Calculated properties

Crystal & Symmetry & Case & Theory & Remark & Result & measured \\
\hline
Na$_{3}$OCl & #221 & +1% biaxial strain in the (001) plane & PBEsol & - & frequency of the lowest Γ-point optical mode (negative values denote imaginary frequencies) 65.44 cm-1 & - \\
12R-FeNaCs$_{2}$F$_{6}$ & - & - & r2SCAN & the magnetic order is undecided & largest atomic magnetic moment 4.04 μ_B; magnetization 0.00 T; energy gain of the FM state over the most stable alternative spin configuration 0.0 meV per magnetic atom & - \\
FeF4 & P21/c & - & r²SCAN+U & - & mean atomic volume 12.5 Å³ per atom & - \\
cubic manganese hexafluorozirconate & #225 & neutral vacant Mn site ($\mathrm{Va_{Mn}}$), 32-atom cell & optB88-vdW & - & total magnetization of the cell 13 μ_B; highest spin magnetic moment among all atomic sites 3.971 μ_B & - \\
LaAgO$_{2}$ & #166 & - & r2SCAN & - & formation energy from the elements -2.37 eV/atom & - \\
Mg$_{3}$NF$_{3}$ & #221 & +1.2% biaxial strain in the (111) plane & PBEsol & - & lattice parameter a 4.236 Å; mass per unit volume 3.144 g/cm3; mean NN distance 2.118 Å; d$_{min}$(Mg–first shell) 2.118 Å; largest Mg–ligand distance in the first coordination shell 2.118 Å; strain component in the direction normal to (111) -0.570 % & unstrained Mg3NF3 (cubic, Pm-3m): a = 4.216 Å (powder X-ray diffraction), density = 3.18 g/cm³ (X-ray density, powder X-ray diffraction) \\
TiRbCl$_{3}$ & #12 & - & r²SCAN+U+rVV10 & - & mass per unit volume 3.00 g/cm3 & - \\
ScLiTe$_{2}$ & #164 & - & r²SCAN+rVV10 & - & mass per unit volume 4.99 g/cm3; cohesive energy per atom 4.11 eV/atom & - \\
Sn$_{3}$Ni$_{5}$Ce & #63 & - & r2SCAN & - & largest atomic magnetic moment 0.95 μ_B; magnetization 0.00 T; magnitude of the spin polarisation P at the Fermi energy 0.0 %; energy gain of the FM state over the most stable alternative spin configuration -31 meV per magnetic atom & - \\
HfPtSi & F-43m & - & LDA & - & elastic stiffness c44 88.80 GPa; Poisson's ratio from the Hill-averaged bulk and shear moduli 0.326; polycrystalline P-wave velocity 4.784 km s⁻¹; transverse elastic wave velocity in the polycrystal 2.432 km s⁻¹; θ$_{D}$^el 309.2 K & - \\
AlB2-type yttrium diboride & - & - & r2SCAN & - & average DOS within approximately ±0.4 eV of the Fermi level 0.286 states/eV per atom & - \\
NdZnGa & P63mc & - & r2SCAN & - & mass per unit volume 7.11 g/cm3; density of states at the Fermi energy 0.113 per eV per atom & - \\